{"formula": "La₂Y₂CBi₂", "sg": "No. 139", "xc": "r²SCAN+rVV10", "unit cell volume [Å³]": 397.0, "number of formula units Z": 2}
{"formula": "BeMg₃TeS₃", "sg": "No. 38", "xc": "DFT-PBEsol", "conventional cell volume [Å³]": 360.6, "number of atoms in the cell": 16, "volume per atom [Å³]": 22.54}
{"formula": "InGaSb₂", "sg": "No. 129", "xc": "HISS", "unit cell volume [Å³]": 207.9, "number of formula units Z": 2, "volume per atom [Å³]": 25.99}
{"formula": "TiSTe", "sg": "No. 156", "xc": "rev-vdW-DF2", "unit cell volume [Å³]": 209.7, "number of formula units Z": 3}
{"formula": "C₄H₆Cl₁₀Ge₄", "sg": "No. 2", "xc": "r²SCAN+D3(BJ)-ATM", "unit cell volume (Z = 1) [Å³]": 469.6, "volume per atom [Å³]": 19.57}
{"formula": "W₄GeC", "sg": "No. 13", "xc": "DFT-r2SCAN", "cell volume V (Z = 2) [Å³]": 186.9}
{"formula": "CdSn₂Se₂S", "sg": "No. 139", "xc": "rev-vdW-DF2", "cell volume V (Z = 2) [Å³]": 305.1}
{"formula": "GeIn₂Te₄", "sg": "No. 82", "xc": "PET-MAD-S 1.6 (machine-learned potential)", "volume of the unit cell (14 atoms) [Å³]": 526.1}
{"formula": "2H delafossite CuAlO₂", "xc": "rigid-ion Morse (force field)", "unit cell volume (8 atoms) [Å³]": 78.72}
{"formula": "SrLa₂Se₂S₂", "sg": "No. 62", "xc": "DFT-HSE06", "unit-cell volume [Å³]": 798.6, "number of formula units Z": 4}
{"formula": "LiMnVO₄", "sg": "No. 63", "xc": "r²SCAN+U", "unit cell volume (28 atoms) [Å³]": 316.4}
{"formula": "Li₂NaGa₂", "sg": "No. 139", "xc": "DFT-PBE", "unit-cell volume [Å³]": 219.6, "number of formula units Z": 2}
{"formula": "NiSi", "sg": "Pmmn", "xc": "DFT-HSE06", "volume of the unit cell (4 atoms) [Å³]": 45.22, "volume per atom [Å³]": 11.30}
{"formula": "Zr₂NH₂", "sg": "No. 164", "xc": "r²SCAN+rVV10", "conventional cell volume (5 atoms) [Å³]": 50.90, "volume per atom [Å³]": 10.18}
{"formula": "W₃NbAl₂N₂", "sg": "No. 156", "xc": "PET-MAD-S 1.6 (machine-learned potential)", "unit cell volume [Å³]": 103.0, "number of atoms in the cell": 8}
{"formula": "CuAu-ordered GaAlAs₂", "sg": "No. 115", "xc": "DFT-PBE", "unit cell volume [Å³]": 94.98, "number of formula units Z": 1, "volume per atom [Å³]": 23.75}